Calculated properties

| Formula | Symmetry | Theory | Remark | Result |
|---|---|---|---|---|
| AgCr2BiBr8 | No. 97 | hybrid DFT (HSE06) | not the ground state | magnetic moment 8.00 μB per formula unit |
| ZrOF2 | No. 74 | DFT (PBE) | - | total spin moment per formula unit 0.00 μB |
| HfIrGe | No. 157 | DFT (r2SCAN) | - | net moment per formula unit 0.00 μB |
| inverse perovskite Sc3InN | - | DFT (PBEsol) | - | total spin moment 0.00 μB per formula unit |